Computed values

At the r2SCAN+rVV10 level, Ba2CuO4 (I4/mmm, #139) shows a magnetic moment per formula unit of 0.00 μB.
At the DFT-LDA level, Rb2RhCo2S4 (Fmmm, #69) shows a magnetic moment per formula unit of 3.00 μB.
At the r2SCAN+rVV10 level, ReGaSi (Cmcm) shows a magnetic moment per formula unit of 0.00 μB.
According to r2SCAN meta-GGA, La6AlSn (P4/mmm, #123) has a magnetic moment per formula unit of 0.76 μB.
According to AM05+SOC, Mn5Au (P-62m) (remark: another spin order may be lower) has a magnetic moment per formula unit of 18.41 μB.
According to r2SCAN meta-GGA, Mn2IrCo2PtAl2 (Imma) (remark: another spin order may be lower) has a magnetic moment per formula unit of 9.32 μB.
According to r2SCAN+rVV10, AuRuF7 (C2/m, #12) has a magnetic moment per formula unit of 0.00 μB.
According to HSE06 hybrid DFT, LiCoPO4 (R-3) (remark: another spin order may be lower) has a magnetic moment per formula unit of 3.00 μB.
According to DFT (PBEsol), ErPdO2 (R-3m, #166) (remark: another spin order may be lower) has a magnetic moment per formula unit of 3.19 μB.
At the r2SCAN meta-GGA level, Li2CuAsS4 (I-4) shows a magnetic moment per formula unit of 0.00 μB.
According to r2SCAN meta-GGA, Zr3Sn2S8 (C2/m, #12) has a magnetic moment per formula unit of 0.00 μB.
At the r2SCAN meta-GGA level, CaAlSn (P3m1, #156) shows a magnetic moment per formula unit of 0.00 μB.
At the r2SCAN+rVV10 level, MgBeS2 (Pna21, #33) shows a magnetic moment per formula unit of 0.00 μB.
According to TASK, ThCr2Si2-type NpFe2Ge2 (remark: another spin order may be lower) has a magnetic moment per formula unit of 9.06 μB.
At the r2SCAN+U level, Cu2CoO3 (Pmmn) shows a magnetic moment per formula unit of 0.00 μB.
At the DFT-LDA level, V2Se3Te (P3m1, #156) shows a magnetic moment per formula unit of 0.48 μB.
According to r2SCAN+U, Rb2HgMnF6 (Fm-3m, #225) has a magnetic moment per formula unit of 0.00 μB.
According to DFT (PBEsol), Mn2Ag4GaPb (R-3m, #166) (remark: another spin order may be lower) has a magnetic moment per formula unit of 8.36 μB.
At the r2SCAN+rVV10 level, ZrBe2C2 (P-3m1) shows a magnetic moment per formula unit of 0.00 μB.
At the r2SCAN meta-GGA level, La23TcO24(O2)12 (Pm, #6) (remark: the magnetic order is undecided) shows a magnetic moment per formula unit of 4.00 μB.
At the HSE06 hybrid DFT level, GeO2 (Cmmm) shows a magnetic moment per formula unit of 0.00 μB.
At the r2SCAN0 level, CdI2-type vanadium dichloride (remark: in its own antiferromagnetic order) shows a magnetic moment per formula unit of 0.00 μB.
According to r2SCAN+rVV10, Cs3KZnSe3 (P31c, #159) has a magnetic moment per formula unit of 0.00 μB.
At the r2SCAN+U level, SrCaVO4 (C2, #5) shows a magnetic moment per formula unit of 0.00 μB.